First-principles data

Compound, Symmetry, Functional, Result
YCrAl11, C2/m, r2SCAN, plasma frequency 4.06 eV; rms Fermi velocity 5.25 ×10⁵ m/s; resistivity times mean free path 16.8 ×10⁻¹⁶ Ω m²; lowest plasma frequency 2.66 eV; highest plasma frequency 4.66 eV; resistivity times mean free path along best axis 12.9 ×10⁻¹⁶ Ω m²
MgRhCu2, I-4m2, r2SCAN, plasma frequency 5.35 eV; rms Fermi velocity 5.97 ×10⁵ m/s; resistivity times mean free path 10.6 ×10⁻¹⁶ Ω m²; lowest plasma frequency 5.14 eV; highest plasma frequency 5.75 eV; resistivity times mean free path along best axis 9.33 ×10⁻¹⁶ Ω m²
Ti5MnAl2, I4/mmm, r2SCAN, plasma frequency 2.93 eV; rms Fermi velocity 3.37 ×10⁵ m/s; resistivity times mean free path 19.8 ×10⁻¹⁶ Ω m²; lowest plasma frequency 2.23 eV; highest plasma frequency 3.23 eV; resistivity times mean free path along best axis 16.5 ×10⁻¹⁶ Ω m²
Ca2CoIr3Ge4, P-4m2, r2SCAN, plasma frequency 3.48 eV; rms Fermi velocity 4.41 ×10⁵ m/s; resistivity times mean free path 19.2 ×10⁻¹⁶ Ω m²; lowest plasma frequency 1.89 eV; highest plasma frequency 4.05 eV; resistivity times mean free path along best axis 14.5 ×10⁻¹⁶ Ω m²
Sc4InSiN2, P-6m2, r2SCAN, plasma frequency 3.93 eV; rms Fermi velocity 4.74 ×10⁵ m/s; resistivity times mean free path 16.1 ×10⁻¹⁶ Ω m²; lowest plasma frequency 1.15 eV; highest plasma frequency 4.75 eV; resistivity times mean free path along best axis 11.2 ×10⁻¹⁶ Ω m²
La2Ir4BiSb3, P-4m2, r2SCAN, plasma frequency 3.46 eV; rms Fermi velocity 4.26 ×10⁵ m/s; resistivity times mean free path 18.6 ×10⁻¹⁶ Ω m²; lowest plasma frequency 2.71 eV; highest plasma frequency 3.79 eV; resistivity times mean free path along best axis 15.9 ×10⁻¹⁶ Ω m²
CoIr, R-3m, r2SCAN, plasma frequency 6.24 eV; rms Fermi velocity 4.30 ×10⁵ m/s; resistivity times mean free path 6.38 ×10⁻¹⁶ Ω m²; lowest plasma frequency 3.59 eV; highest plasma frequency 7.21 eV; resistivity times mean free path along best axis 4.95 ×10⁻¹⁶ Ω m²
Y3Mg3IrPtCu, P-6, r2SCAN, plasma frequency 3.30 eV; rms Fermi velocity 3.25 ×10⁵ m/s; resistivity times mean free path 17.8 ×10⁻¹⁶ Ω m²; lowest plasma frequency 2.60 eV; highest plasma frequency 4.38 eV; resistivity times mean free path along best axis 9.82 ×10⁻¹⁶ Ω m²
Rb2AmTa2O7, I4/mmm, r2SCAN, plasma frequency 0.72 eV; rms Fermi velocity 1.10 ×10⁵ m/s; resistivity times mean free path 148 ×10⁻¹⁶ Ω m²; lowest plasma frequency 0.01 eV; highest plasma frequency 0.89 eV; resistivity times mean free path along best axis 98.5 ×10⁻¹⁶ Ω m²
Gd2YCuAl3Si2, Amm2, r2SCAN, plasma frequency 3.01 eV; rms Fermi velocity 4.09 ×10⁵ m/s; resistivity times mean free path 23.5 ×10⁻¹⁶ Ω m²; lowest plasma frequency 2.53 eV; highest plasma frequency 3.45 eV; resistivity times mean free path along best axis 18.3 ×10⁻¹⁶ Ω m²
Ti2Fe5AlB2, P4/mbm, r2SCAN, plasma frequency 3.13 eV; rms Fermi velocity 2.64 ×10⁵ m/s; resistivity times mean free path 16.1 ×10⁻¹⁶ Ω m²; lowest plasma frequency 1.61 eV; highest plasma frequency 4.91 eV; resistivity times mean free path along best axis 7.18 ×10⁻¹⁶ Ω m²
Nb3SiC, Cmcm, r2SCAN, plasma frequency 3.62 eV; rms Fermi velocity 4.04 ×10⁵ m/s; resistivity times mean free path 17.1 ×10⁻¹⁶ Ω m²; lowest plasma frequency 2.80 eV; highest plasma frequency 4.64 eV; resistivity times mean free path along best axis 12.0 ×10⁻¹⁶ Ω m²
MnFeIr2, P4/mmm, r2SCAN, plasma frequency 4.50 eV; rms Fermi velocity 5.01 ×10⁵ m/s; resistivity times mean free path 13.3 ×10⁻¹⁶ Ω m²; lowest plasma frequency 3.92 eV; highest plasma frequency 4.76 eV; resistivity times mean free path along best axis 11.9 ×10⁻¹⁶ Ω m²
KAmS2, R-3m, r2SCAN+rVV10, plasma frequency 1.43 eV; rms Fermi velocity 1.86 ×10⁵ m/s; resistivity times mean free path 51.3 ×10⁻¹⁶ Ω m²; lowest plasma frequency 0.39 eV; highest plasma frequency 1.73 eV; resistivity times mean free path along best axis 36.0 ×10⁻¹⁶ Ω m²
LaPdScSe3, P21/m, r2SCAN, plasma frequency 0.38 eV; rms Fermi velocity 1.95 ×10⁵ m/s; resistivity times mean free path 703 ×10⁻¹⁶ Ω m²; lowest plasma frequency 0.18 eV; highest plasma frequency 0.48 eV; resistivity times mean free path along best axis 452 ×10⁻¹⁶ Ω m²
La4ThP5, I4/m, r2SCAN+rVV10, plasma frequency 2.98 eV; rms Fermi velocity 6.39 ×10⁵ m/s; resistivity times mean free path 35.6 ×10⁻¹⁶ Ω m²; lowest plasma frequency 2.92 eV; highest plasma frequency 3.10 eV; resistivity times mean free path along best axis 32.9 ×10⁻¹⁶ Ω m²
HfZr2Ru3, P4/mmm, r2SCAN, plasma frequency 4.48 eV; rms Fermi velocity 7.81 ×10⁵ m/s; resistivity times mean free path 19.6 ×10⁻¹⁶ Ω m²; lowest plasma frequency 4.36 eV; highest plasma frequency 4.53 eV; resistivity times mean free path along best axis 19.5 ×10⁻¹⁶ Ω m²
ZrNi4Ru, F-43m, r2SCAN, plasma frequency 2.99 eV; rms Fermi velocity 1.76 ×10⁵ m/s; resistivity times mean free path 11.5 ×10⁻¹⁶ Ω m²; spin polarisation of current 7 %
Y4CoRh3, P4/mmm, r2SCAN, plasma frequency 3.36 eV; rms Fermi velocity 5.03 ×10⁵ m/s; resistivity times mean free path 24.6 ×10⁻¹⁶ Ω m²; lowest plasma frequency 3.08 eV; highest plasma frequency 3.85 eV; resistivity times mean free path along best axis 22.2 ×10⁻¹⁶ Ω m²
Sr3Ni2Cu2Sb4, P-3m1, r2SCAN+rVV10, plasma frequency 2.99 eV; rms Fermi velocity 4.12 ×10⁵ m/s; resistivity times mean free path 25.1 ×10⁻¹⁶ Ω m²; lowest plasma frequency 0.34 eV; highest plasma frequency 3.65 eV; resistivity times mean free path along best axis 16.9 ×10⁻¹⁶ Ω m²
Y5RhGa2, Pbam, r2SCAN, plasma frequency 2.04 eV; rms Fermi velocity 2.40 ×10⁵ m/s; resistivity times mean free path 31.1 ×10⁻¹⁶ Ω m²; lowest plasma frequency 1.88 eV; highest plasma frequency 2.25 eV; resistivity times mean free path along best axis 26.9 ×10⁻¹⁶ Ω m²
Sr8Rh3TiO16, I-42m, r2SCAN, plasma frequency 1.48 eV; rms Fermi velocity 1.94 ×10⁵ m/s; resistivity times mean free path 52.2 ×10⁻¹⁶ Ω m²; lowest plasma frequency 0.11 eV; highest plasma frequency 1.81 eV; resistivity times mean free path along best axis 35.0 ×10⁻¹⁶ Ω m²
Y4SbTe2Se, P2/m, r2SCAN+rVV10, plasma frequency 3.61 eV; rms Fermi velocity 5.74 ×10⁵ m/s; resistivity times mean free path 23.0 ×10⁻¹⁶ Ω m²; lowest plasma frequency 3.13 eV; highest plasma frequency 3.92 eV; resistivity times mean free path along best axis 19.7 ×10⁻¹⁶ Ω m²
CaPdZn2, Cmcm, r2SCAN, plasma frequency 5.09 eV; rms Fermi velocity 6.26 ×10⁵ m/s; resistivity times mean free path 13.2 ×10⁻¹⁶ Ω m²; lowest plasma frequency 3.84 eV; highest plasma frequency 6.07 eV; resistivity times mean free path along best axis 10.1 ×10⁻¹⁶ Ω m²